First-principles data

crystal  space group  case  theory  remark  result
Ta2ZnSr3O9  P-3m1  (10-11) slab, top layer a half layer of ZnO2, then SrO  r2SCAN  -  Zn surface-atom displacement along the outward normal, referenced to the slab center -0.56 Å
Hf2CSb  R-3m  -  r2SCAN  -  reflectance at 450 nm 42 %; reflectance at 550 nm 52 %; reflectance at 633 nm 51 %; reflectance at 650 nm 51 %
RhBa4SbO8  Cmmm  at 600 K  r2SCAN  -  lattice thermal conductivity κL 2.0 W/m-K; lattice thermal conductivity without isotope scattering 2.0 W/m-K; lattice thermal conductivity at a grain size of 100 nm 1.7 W/m-K; thermal diffusivity of the lattice 0.81 mm²/s; volumetric heat capacity at constant volume 2.50 MJ/(m³ K); heat-capacity-weighted relative anharmonic linewidth (% of phonon frequency) 7.8
zinc-blende GaAs  -  selenium replacing arsenic neighboring an arsenic-site vacancy  HSE06  Se_As–v_As can rearrange into a lower defect; v_As can rearrange into a lower defect  binding energy of the complex (> 0 is attractive) for p-type limit, EF = Ev -0.20 eV
MgLaCd  Cmcm  -  PBEsol  -  mean atomic volume 25.3 Å^3/atom
GaK  Pnma  neutral interstitial helium atom, 32-atom cell, Ga-rich  PBEsol  -  formation enthalpy 0.29 eV
Y2Se2S  Immm  -  r2SCAN+rVV10  -  C44 11.0 GPa; C55 37.0 GPa; C66 25.3 GPa
NiMnYSi2  I-4m2  -  r2SCAN  -  mean local plus induced spin moment per Mn atom 3.91 μ_B